Computed values

triclinic Ga6InAl5O18 in #1 by HSEsol -> median energy of the optical transitions 12.48 eV
orthorhombic CuSrBaGeSi2 in #69 by DFT (r2SCAN) -> resistivity at 300 K 66.0 μΩ cm
rhombohedral AgMgSr2 in #160 by PET-OMat-S (machine-learned potential) -> lowest optical phonon at the zone centre (negative if imaginary) 62.33 cm⁻¹
monoclinic GaMnBrCl4 in #12 by r²SCAN+U+rVV10 -> hole density of states mass 14 m_e, effective density of valence states at 300 K 1.3e+21 per cm³, distance to the next valence band of its spin 0.18 eV
monoclinic TiPO4F in #15 by DFT (r2SCAN) -> elastic constant (C46) -6.6 GPa
Si2N3H in Cmc21 by diffusion Monte Carlo on cohesion (with LDA's fixed nodes) -> cohesive energy by diffusion Monte Carlo 5.53 eV per atom
triclinic C16H12N2O2 in #2 by r²SCAN+rVV10 -> shear modulus 7.5 GPa, Young's modulus 19.6 GPa, Poisson ratio 0.30, density 1.55 g/cm³, hydrostatic bulk modulus 15.5 GPa, universal anisotropy index 3.6
titanite-type CaSi2O5 in C2/c by DFT (r2SCAN) -> mean Bader basin volume (Ca) 11.0 Å³, mean Bader basin volume (Si) 2.7 Å³, mean Bader basin volume (O) 12.8 Å³
monoclinic CoBa2F6 in #12 by hybrid DFT (HSE06) -> calculated band gap 5.01 eV
rhombohedral TaZr3S8 in #166 by the RPA on a reaction (on r²SCAN's orbitals, with some energies from r²SCAN+rVV10) (remark: from its rivals) -> mean voltage with Li down to 0.05 V by the RPA 1.14 V
CsC2AsH6Se2 in C2/c by DFT (r2SCAN) -> mean Bader charge (Cs) 0.83 e, mean Bader charge (C) -0.40 e, mean Bader charge (As) 1.06 e, mean Bader charge (H) 0.06 e, mean Bader charge (Se) -0.73 e
rhombohedral Cu2Co7Y3 in #166 by DFT-PBEsol -> volume 14.0 Å³/atom